Computed values

crystal & symmetry & case & functional & remark & result \\
\hline
lutetium niobate & #13 & antisite Nb on the Lu sublattice, in the growth that favours it most & r2SCAN with HSE06 band edges & - & formation energy with Fermi level at valence band top (charge +2) -5.86 eV; formation energy with Fermi level at valence band top (charge -1) 5.67 eV \\
KAuSe (potassium gold selenide) & #63 & Se vacancy defect, in the growth that favours it most & r2SCAN+rVV10 with HSE06 band edges & further charges may be stable & formation energy with Fermi level at valence band top (charge +2) 2.64 eV; formation energy with Fermi level at valence band top (charge +1) 1.98 eV; formation energy with Fermi level at valence band top (charge 0) 1.66 eV \\
Sm2O2(CN2) & P-3m1 & O vacancy, in the growth that favours it most & r2SCAN with HSE06 band edges & further charges may be stable & formation energy with Fermi level at valence band top (charge +2) -4.09 eV; formation energy with Fermi level at valence band top (charge +1) -1.47 eV; formation energy with Fermi level at valence band top (charge 0) 2.07 eV; formation energy with Fermi level at valence band top (charge -1) 6.71 eV; formation energy with Fermi level at valence band top (charge -2) 11.50 eV; formation energy with Fermi level at valence band top (charge -3) 16.76 eV \\
SbP$_5$O$_{14}$ & #62 & H in an interstitial position, in the growth that favours it most & r2SCAN with HSE06 band edges & - & formation energy with Fermi level at valence band top (charge +1) -2.45 eV; formation energy with Fermi level at valence band top (charge -1) 5.03 eV \\
BaZnGaF$_7$ (barium zinc gallium fluoride) & #14 & Si-on-Ga substitution, in the growth that favours it most & r2SCAN with HSE06 band edges & further charges may be stable & formation energy with Fermi level at valence band top (charge +1) -4.23 eV \\
barium orthogermanate & #14 & Ba vacancy defect, site 4e at 0.32 0.66 0.58, in the growth that favours it most & r2SCAN with HSE06 band edges & - & formation energy with Fermi level at valence band top (charge +1) 3.21 eV; formation energy with Fermi level at valence band top (charge 0) 3.52 eV; formation energy with Fermi level at valence band top (charge -1) 4.22 eV; formation energy with Fermi level at valence band top (charge -2) 5.84 eV \\
2H-molybdenum diselenide & #194 & Mo vacancy defect, in the growth that favours it most & r2SCAN+rVV10 with HSE06 band edges & - & formation energy with Fermi level at valence band top (charge -4) 8.36 eV \\
Ba$_2$LaBiO$_6$ (barium lanthanum bismuth oxide) & #12 & O vacancy defect, site 4i at 0.27 0 0.19, in the growth that favours it most & r2SCAN with HSE06 band edges & further charges may be stable & formation energy with Fermi level at valence band top (charge +2) -3.02 eV; formation energy with Fermi level at valence band top (charge +1) -0.88 eV; formation energy with Fermi level at valence band top (charge 0) 1.25 eV \\
hexagonal perovskite barium nickelate & - & O vacancy defect, in the growth that favours it most & r2SCAN with HSE06 band edges & - & formation energy with Fermi level at valence band top (charge +2) -2.34 eV; formation energy with Fermi level at valence band top (charge +1) -1.21 eV; formation energy with Fermi level at valence band top (charge 0) 0.58 eV; formation energy with Fermi level at valence band top (charge -1) 3.04 eV \\
Li$_2$TaNbO$_6$ (lithium tantalum niobium oxide) & #99 & O vacancy defect, site 1a at 0 0 0.71, in the growth that favours it most & r2SCAN with HSE06 band edges & further charges may be stable; The perfect crystal gains by a distortion that a defect or a carrier set off in another calculation, so it is probably unstable at 0 K, and these numbers are for the undistorted form & formation energy with Fermi level at valence band top (charge +2) -5.55 eV; formation energy with Fermi level at valence band top (charge +1) -2.05 eV; formation energy with Fermi level at valence band top (charge 0) 1.49 eV \\
K2Pb(SO4)2 & R-3m & Ba on K's site, in the growth that favours it most & r2SCAN with HSE06 band edges & further charges may be stable & formation energy with Fermi level at valence band top (charge +1) -2.59 eV; formation energy with Fermi level at valence band top (charge 0) 2.40 eV \\
Rb$_2$Li$_{14}$Pb$_3$O$_{14}$ (rubidium lithium lead oxide) & #71 & Li vacancy defect, site 16o at 0.23 0.34 0.13, in the growth that favours it most & r2SCAN with HSE06 band edges & further charges may be stable & formation energy with Fermi level at valence band top (charge +1) 1.62 eV; formation energy with Fermi level at valence band top (charge 0) 1.41 eV; formation energy with Fermi level at valence band top (charge -1) 2.78 eV \\
alpha-magnesium pyrovanadate & - & Al-on-Mg substitution, site 4e at 0.15 0.12 0.46, in the growth that favours it most & r2SCAN with HSE06 band edges & further charges may be stable & formation energy with Fermi level at valence band top (charge +1) -2.81 eV; formation energy with Fermi level at valence band top (charge 0) 0.94 eV \\
SnMg$_2$SiP$_4$ & #82 & antisite Si on the Sn sublattice, in the growth that favours it most & r2SCAN with HSE06 band edges & - & formation energy with Fermi level at valence band top (charge +2) 0.72 eV; formation energy with Fermi level at valence band top (charge 0) 0.19 eV \\
magnesium orthoborate & #58 & Mg interstitial, in the growth that favours it most & r2SCAN with HSE06 band edges & further charges may be stable & formation energy with Fermi level at valence band top (charge +2) -5.54 eV; formation energy with Fermi level at valence band top (charge 0) 4.83 eV \\
β-strontium cyanamide & - & S-on-N substitution, in the growth that favours it most & r2SCAN with HSE06 band edges & - & formation energy with Fermi level at valence band top (charge +1) 1.37 eV; formation energy with Fermi level at valence band top (charge 0) 4.17 eV; formation energy with Fermi level at valence band top (charge -1) 6.51 eV \\
BeCdSi2P4 & I-4 & P vacancy, in the growth that favours it most & r2SCAN with HSE06 band edges & - & formation energy with Fermi level at valence band top (charge +1) 1.19 eV; formation energy with Fermi level at valence band top (charge 0) 1.92 eV; formation energy with Fermi level at valence band top (charge -1) 3.19 eV \\
Ba$_3$Al$_3$As$_5$ (barium aluminum arsenide) & #167 & antisite Al on the As sublattice, site 36f at 0.06 0.2 0.31, in the growth that favours it most & r2SCAN+rVV10 with HSE06 band edges & - & formation energy with Fermi level at valence band top (charge -2) 4.10 eV \\
CdZn4Te4S & Imm2 & Zn vacancy, site 4d at 0 0.2 0.05, in the growth that favours it most & r2SCAN+rVV10 with HSE06 band edges & further charges may be stable & formation energy with Fermi level at valence band top (charge +3) 2.25 eV; formation energy with Fermi level at valence band top (charge +2) 1.88 eV; formation energy with Fermi level at valence band top (charge +1) 1.95 eV; formation energy with Fermi level at valence band top (charge 0) 1.95 eV; formation energy with Fermi level at valence band top (charge -1) 2.15 eV; formation energy with Fermi level at valence band top (charge -2) 2.66 eV \\
AgCd$_2$AlS$_4$ (silver cadmium aluminum sulfide) & #121 & antisite Al on the Cd sublattice, in the growth that favours it most & r2SCAN with HSE06 band edges & - & formation energy with Fermi level at valence band top (charge +1) -1.14 eV; formation energy with Fermi level at valence band top (charge 0) 1.29 eV \\
Ca2Ge3O8 & C2/m & Al on Ge's site, site 4h at 0 0.26 0.5, in the growth that favours it most & r2SCAN with HSE06 band edges & further charges may be stable & formation energy with Fermi level at valence band top (charge 0) 1.90 eV; formation energy with Fermi level at valence band top (charge -1) 3.52 eV \\
strontium aluminate & #4 & Ti-on-Al substitution, site 2a at 0.27 0.65 0.2, in the growth that favours it most & r2SCAN with HSE06 band edges & - & formation energy with Fermi level at valence band top (charge +1) -3.38 eV; formation energy with Fermi level at valence band top (charge -1) 7.84 eV \\
BaSi$_2$O$_2$N$_2$ & #60 & N vacancy defect, in the growth that favours it most & r2SCAN with HSE06 band edges & - & formation energy with Fermi level at valence band top (charge +3) -2.73 eV; formation energy with Fermi level at valence band top (charge +2) -2.09 eV; formation energy with Fermi level at valence band top (charge +1) 0.00 eV; formation energy with Fermi level at valence band top (charge 0) 3.40 eV; formation energy with Fermi level at valence band top (charge -1) 7.42 eV \\
Zn2TeS & Cm & interstitial S, in the growth that favours it most & r2SCAN with HSE06 band edges & further charges may be stable & formation energy with Fermi level at valence band top (charge 0) 2.48 eV; formation energy with Fermi level at valence band top (charge -2) 6.18 eV \\
Zn4Se3S & P-43m & interstitial H, in the growth that favours it most & r2SCAN with HSE06 band edges & - & formation energy with Fermi level at valence band top (charge +1) 0.54 eV; formation energy with Fermi level at valence band top (charge -1) 4.15 eV \\
enargite-type Cu$_3$SbS$_4$ & - & Sb interstitial, in the growth that favours it most & r2SCAN with HSE06 band edges & further charges may be stable & formation energy with Fermi level at valence band top (charge +2) 1.94 eV; formation energy with Fermi level at valence band top (charge +1) 2.34 eV \\
Hf$_7$ZrO$_{16}$ (hafnium zirconium oxide) & #1 & Hf interstitial, in the growth that favours it most & r2SCAN with HSE06 band edges & - & formation energy with Fermi level at valence band top (charge +4) -10.04 eV; formation energy with Fermi level at valence band top (charge +3) -6.13 eV \\
Ti$_2$Ni$_2$GaSb (titanium nickel gallium antimonide) & #122 & Se-on-Sb substitution, in the growth that favours it most & r2SCAN with HSE06 band edges & further charges may be stable & formation energy with Fermi level at valence band top (charge +1) 0.35 eV; formation energy with Fermi level at valence band top (charge 0) 1.04 eV \\
NaLi$_2$CuBr$_4$ (sodium lithium copper bromide) & #121 & antisite Li on the Cu sublattice, in equilibrium with the phases into which the crystal would decompose & r2SCAN+rVV10 with HSE06 band edges & Its formation energy is below zero at every Fermi level, so either the crystal takes up this defect in bulk, or a competing phase that would limit it isn't listed & formation energy with Fermi level at valence band top (charge 0) -0.12 eV \\
laurionite-type lead hydroxyiodide & - & S-on-O substitution, in equilibrium with the phases into which the crystal would decompose & r2SCAN with HSE06 band edges & - & formation energy with Fermi level at valence band top (charge +4) 0.39 eV; formation energy with Fermi level at valence band top (charge +3) 0.41 eV; formation energy with Fermi level at valence band top (charge +2) 0.27 eV; formation energy with Fermi level at valence band top (charge +1) 0.84 eV; formation energy with Fermi level at valence band top (charge 0) 1.44 eV; formation energy with Fermi level at valence band top (charge -1) 5.09 eV \\
Sr$_2$Al$_6$O$_{11}$ (strontium aluminum oxide) & #58 & La-on-Sr substitution, site 4g at 0.38 0.64 0, in the growth that favours it most & r2SCAN with HSE06 band edges & further charges may be stable & formation energy with Fermi level at valence band top (charge +1) -3.87 eV \\
KSc$_2$F$_7$ (potassium scandium fluoride) & #65 & Zn-on-Sc substitution, in the growth that favours it most & r2SCAN with HSE06 band edges & further charges may be stable & formation energy with Fermi level at valence band top (charge 0) 0.58 eV; formation energy with Fermi level at valence band top (charge -1) 3.57 eV \\